- Cl4Ra4Rh (C2/m, No. 12): r²SCAN+rVV10 states at Fermi level with spin-orbit coupling 0.29 per eV per atom
- Ba2SnGe2 (Cmmm): r²SCAN states at Fermi level with spin-orbit coupling 0.35 per eV per atom
- F6LiO2Re2 (C2, No. 5): r²SCAN states at Fermi level with spin-orbit coupling 0.23 per eV per atom
- Ca4Ir6O19 (I23): r²SCAN states at Fermi level with spin-orbit coupling 0.33 per eV per atom, cohesive energy with spin-orbit coupling 5.02 eV/atom
- Ca3Ge4Pt2Rh2 (Immm, No. 71): r²SCAN states at Fermi level with spin-orbit coupling 0.39 per eV per atom
- Al4Ca2Cu3Pt (P-4m2, No. 115): r²SCAN states at Fermi level with spin-orbit coupling 0.44 per eV per atom, cohesive energy with spin-orbit coupling 4.00 eV/atom
- Yb6Cu16Al7 (Fm-3m): r²SCAN states at Fermi level with spin-orbit coupling 1.51 per eV per atom
- BiSc5Sn2 (I4/mcm, No. 140): r²SCAN states at Fermi level with spin-orbit coupling 0.78 per eV per atom
- Ba2MgSnTe5 (Cmc21): r²SCAN+rVV10 states at Fermi level with spin-orbit coupling 0.04 per eV per atom
- Au2Ni2Zn3 (C2/m, No. 12): r²SCAN states at Fermi level with spin-orbit coupling 0.45 per eV per atom
- CoO6PbRu (P312, No. 149): r²SCAN+U states at Fermi level with spin-orbit coupling 0.13 per eV per atom
- FeLa8Sn2 (C2/m, No. 12): r²SCAN states at Fermi level with spin-orbit coupling 0.85 per eV per atom